Computed values

AuGaAl (P42/mmc)
functional: DFT (r2SCAN)
E_hull: 16 meV atom⁻¹
E_coh per atom: 3.62 eV atom⁻¹
total density of states (TDOS) at EF: 0.29 per eV per atom
γ_bare: 2.04 mJ/(mol K²)
theoretical density: 8.89 g/cc
DFT+SOC formation energy: -0.378 eV atom⁻¹

Au6InGa2 (C2/c)
functional: DFT (r2SCAN)
E_hull: 28 meV atom⁻¹
E_coh per atom: 3.32 eV atom⁻¹
total density of states (TDOS) at EF: 0.26 per eV per atom
γ_bare: 5.58 mJ/(mol K²)
theoretical density: 14.4 g/cc
DFT+SOC formation energy: -0.142 eV atom⁻¹

tetragonal Zr5Rh4Pd (P4/mmm, #123)
functional: DFT (r2SCAN)
E_hull: 77 meV atom⁻¹
E_coh per atom: 6.19 eV atom⁻¹
total density of states (TDOS) at EF: 0.84 per eV per atom
γ_bare: 19.7 mJ/(mol K²)
theoretical density: 9.06 g/cc

orthorhombic Sc3As (Cmcm, #63)
functional: DFT (r2SCAN)
E_hull: 1 meV atom⁻¹
E_coh per atom: 4.57 eV atom⁻¹
total density of states (TDOS) at EF: 0.75 per eV per atom
γ_bare: 7.12 mJ/(mol K²)
theoretical density: 4.04 g/cc

orthorhombic Y6MgFe2 (Immm, #71)
functional: DFT (r2SCAN)
E_hull: 58 meV atom⁻¹
E_coh per atom: 3.95 eV atom⁻¹
total density of states (TDOS) at EF: 0.98 per eV per atom
γ_bare: 20.88 mJ/(mol K²)
theoretical density: 4.60 g/cc

Y3Mg2Ni2 (Cmmm)
functional: DFT (r2SCAN)
E_hull: 1 meV atom⁻¹
E_coh per atom: 3.85 eV atom⁻¹
total density of states (TDOS) at EF: 0.61 per eV per atom
γ_bare: 10.01 mJ/(mol K²)
theoretical density: 4.49 g/cc

Mn4GeS8 (R-3m)
functional: DFT (r2SCAN)
E_hull: 79 meV atom⁻¹
E_coh per atom: 3.83 eV atom⁻¹
total density of states (TDOS) at EF: 0.39 per eV per atom
γ_bare: 12.0 mJ/(mol K²)
theoretical density: 3.67 g/cc

hexagonal Ac2Ni2I (P-6m2, #187)
functional: r2SCAN+rVV10
E_hull: 0.0 meV atom⁻¹
E_coh per atom: 4.53 eV atom⁻¹
total density of states (TDOS) at EF: 0.78 per eV per atom
γ_bare: 9.20 mJ/(mol K²)
theoretical density: 8.28 g/cc
DFT+SOC formation energy: -0.738 eV atom⁻¹